[r²SCAN] cubic Sc2CoGa (Fm-3m): total magnetic moment per formula unit = 0.00 μB
[GGA-PBE] orthorhombic Ce2ScB5 (Pmma): magnetic moment per formula unit = 0.00 μB
[r²SCAN] orthorhombic YBiRu2O7 (Imma): magnetic moment = 0.00 μB/formula unit
[r²SCAN] orthorhombic Y3Th2CoC2 (Pmmm): total spin moment = 0.5 μB per formula unit